CdAgCsF6 (space group Imma, No. 74); HSE06 hybrid DFT; calculated smallest valence-to-conduction band separation at the same k-point 2.69 eV; calculated band gap with SOC 2.54 eV
TeAs2 (space group P-3m1, No. 164), +1.5% uniaxial strain parallel to [1-100]; MACE-MPA-0+D3(BJ) (machine-learned potential); strain energy 0.847 meV/atom; applied uniaxial stress (σ > 0 for tension) 0.747 GPa
C12H20O5 (space group C2, No. 5); r²SCAN+rVV10; V/N 8.0 A^3/atom
GaPt5Ti (space group P4/mmm, No. 123), (101) surface, outermost layer Pt, subsurface Pt and TiGa; r2SCAN meta-GGA; work function Φ 4.99 eV
orthorhombic Na2PtO2 (001) covered by trigonal Co2AlSi2 (01-11); r²SCAN+rVV10 with HSE06 band edges (remark: this method failed a lab check: a barrier's change between two metals on one substrate); electron injection barrier 1.06 eV; hole injection barrier 2.13 eV
Al2AgAu2Ca (space group P-3m1, No. 164), (11-20) surface, t_film = 11.1 Å; rMS-RPBEl (remark: doubtful: it includes the strain energy of another functional's geometry); surface energy 1.00 J/m^2
Cu2Pt2Co (space group P-3m1, No. 164), +2.4% uniaxial strain parallel to [0001]; DFT (PBEsol); magnetization M 0.43 μB per atom
Hf3Si2 (space group P4/mbm, No. 127), Cd replacing Hf (4-fold site), with 8.33% cadmium; DFT (PBEsol); near-Fermi-level density of states (DOS, window half-width ≈ 0.4 eV) 0.532 states/eV per atom
bilayer calcium ruthenate (space group Cmc2_1, No. 36); PBEsol+U; elastic tensor component C11 195 GPa; elastic tensor component C12 149 GPa; elastic tensor component C13 112 GPa; elastic tensor component C22 235 GPa; elastic tensor component C23 108 GPa; elastic tensor component C33 270 GPa
sarabauite (CaSb10O10S6), S vacancy, Wyckoff site 8f, x = 0.2, y = 0.48, z = 0.97, optimal growth conditions for forming this defect; r²SCAN with HSE06 band edges (remark: further charges may be stable; The perfect crystal gains by a distortion that a defect or a carrier set off in another calculation, so it is probably unstable at 0 K, and these numbers are for the undistorted form); charge-state +2 formation energy (EF at the VB maximum) -1.47 eV; charge-state +1 formation energy (EF at the VB maximum) 0.03 eV; charge-state 0 formation energy (EF at the VB maximum) 0.81 eV
K3HgPb4 (space group Pmmn); r2SCAN meta-GGA; average K Bader charge 0.76 e; average Hg Bader charge -0.57 e; average Pb Bader charge -0.43 e
SnNi4Y (space group F-43m, No. 216); r2SCAN meta-GGA; average Bader volume of Y 13.4 Å3; average Bader volume of Ni 13.2 Å3; average Bader volume of Sn 19.3 Å3